Calculated properties

- A-site-ordered perovskite Cu₃Mn₄O₁₂Pr: r²SCAN+U field gradient's asymmetry (Mn) 0.00, quadrupole coupling size (Mn) 6.95 MHz, highest NQR line (Mn) 2.09 MHz, field gradient Vzz (O) -8.48 ×10²¹ V/m², field gradient's asymmetry (O) 0.87, quadrupole coupling size (O) 5.25 MHz
- intermetallic HfPd₂Pt₅ (#69): r2SCAN field gradient's asymmetry (Pd) 0.75
- intermetallic Sc₂RuZn₃ (#166): r2SCAN field gradient's asymmetry (Zn) 0.13, quadrupole coupling size (Zn) 18.6 MHz, highest NQR line (Zn) 5.57 MHz
- Pt₅AuSi (platinum gold silicide) (#123): r2SCAN field gradient's asymmetry (Si) 0.00
- intermetallic BaSr₂ (#139): r2SCAN field gradient's asymmetry (Ba) 0.00, field gradient's asymmetry (Sr) 0.00
- intermetallic Mg₄MoPt₁₅ (#123): r2SCAN field gradient's asymmetry (Mo) 0.00
- cesium magnesium ferrocyanide (#225): r2SCAN field gradient's asymmetry (N) 0.00, quadrupole coupling size (N) 3.03 MHz, highest NQR line (N) 2.27 MHz
- LiBa₄Bi₃O₁₂ (lithium barium bismuth oxide) (#229): r2SCAN field gradient's asymmetry (Bi) 0.00, quadrupole coupling size (Bi) 514 MHz, highest NQR line (Bi) 85.7 MHz
- LaPt3Ga2 (P6/mmm): r2SCAN field gradient's asymmetry (La) 0.00, field gradient Vzz (Ga) -7.71 ×10²¹ V/m², field gradient's asymmetry (Ga) 0.00
- ZrRuPt2 (P4/mmm): r2SCAN field gradient's asymmetry (Ru) 0.00
- Ba₈N₂S (#12): r²SCAN+rVV10 field gradient's asymmetry (N) 0.05, field gradient's asymmetry (S) 0.18
- SrCaMg2Sn2 (P-3m1): r2SCAN field gradient's asymmetry (Mg) 0.00, quadrupole coupling size (Mg) 9.05 MHz, highest NQR line (Mg) 2.72 MHz, field gradient Vzz (Sn) 2.27 ×10²¹ V/m², field gradient's asymmetry (Sn) 0.00